DFT results

Compound; Symmetry; Method; Result
RbYbZrF7; Cmcm; r2SCAN shifted to the HSE06 gap; "long-wavelength index of refraction 1.80; optical dielectric constant 3.24; optical constant n at 589 nm 2.15; double refraction at long wavelengths 0.433; birefringence Δn at 589 nm 0.623; direct absorption onset at α = 1 μm⁻¹ 1.78 eV"
Bi1 I3 Sr3; No. 221; r2SCAN shifted to the HSE06 gap + spin-orbit coupling; "long-wavelength index of refraction 2.32; optical dielectric constant 5.37; optical constant n at 589 nm 2.58; direct absorption onset at α = 1 μm⁻¹ 1.39 eV; computed absorption onset relative to the band gap 0.02 eV; direct absorption onset at α = 10 μm⁻¹ 2.16 eV"
C2 Cs2 Fe1 O6; No. 12; r2SCAN+U shifted to the HSE06 gap; "long-wavelength index of refraction 1.70; optical dielectric constant 2.90; optical constant n at 589 nm 1.72; double refraction at long wavelengths 0.149; birefringence Δn at 589 nm 0.160; Vd 47"
cubic antiperovskite K₃OI; -; r2SCAN+rVV10 shifted to the HSE06 gap; "long-wavelength index of refraction 1.73; optical dielectric constant 2.99; optical constant n at 589 nm 1.80; direct absorption onset at α = 1 μm⁻¹ 2.42 eV; computed absorption onset relative to the band gap 0.04 eV; direct absorption onset at α = 10 μm⁻¹ 4.78 eV"
Cs4AuIBr2; P2/m; r2SCAN+rVV10 shifted to the HSE06 gap; "long-wavelength index of refraction 1.77; optical dielectric constant 3.12; optical constant n at 589 nm 1.83; double refraction at long wavelengths 0.001; birefringence Δn at 589 nm 0.003; Vd 17"
Ca1 Cr1 O3; No. 2; r2SCAN+U shifted to the HSE06 gap; "long-wavelength index of refraction 2.20; optical dielectric constant 4.86; optical constant n at 589 nm 2.40; double refraction at long wavelengths 0.334; birefringence Δn at 589 nm 0.544; direct absorption onset at α = 1 μm⁻¹ 2.40 eV"
TiSbO3Cl; C2/m; r2SCAN+rVV10 shifted to the HSE06 gap; "long-wavelength index of refraction 2.35; optical dielectric constant 5.51; optical constant n at 589 nm 2.49; double refraction at long wavelengths 0.281; birefringence Δn at 589 nm 0.343; Vd 11"
BaLa2(TeO6)(O2); P-1; r2SCAN shifted to the HSE06 gap; "long-wavelength index of refraction 1.78; optical dielectric constant 3.15; optical constant n at 589 nm 1.80; double refraction at long wavelengths 0.062; birefringence Δn at 589 nm 0.065; Vd 45"
Cu1 O5 Se1; No. 14; r2SCAN shifted to the HSE06 gap; "long-wavelength index of refraction 1.93; optical dielectric constant 3.71; optical constant n at 589 nm 2.01; double refraction at long wavelengths 0.183; birefringence Δn at 589 nm 0.206; Vd 14"
K2Pd(SCN)4; P21/c; r2SCAN shifted to the HSE06 gap; "long-wavelength index of refraction 1.94; optical dielectric constant 3.75; optical constant n at 589 nm 2.03; double refraction at long wavelengths 0.494; birefringence Δn at 589 nm 0.592; Vd 12"
C₁₅H₂₁BrO; No. 4; r2SCAN+rVV10 shifted to the HSE06 gap; "long-wavelength index of refraction 1.66; optical dielectric constant 2.77; optical constant n at 589 nm 1.68; double refraction at long wavelengths 0.048; birefringence Δn at 589 nm 0.052; Vd 58"
Ag1 Nd1 S1 Se2 Sr1; No. 63; r2SCAN+rVV10 shifted to the HSE06 gap; "long-wavelength index of refraction 2.57; optical dielectric constant 6.60; optical constant n at 589 nm 2.78; double refraction at long wavelengths 0.064; birefringence Δn at 589 nm 0.100; direct absorption onset at α = 1 μm⁻¹ 2.58 eV"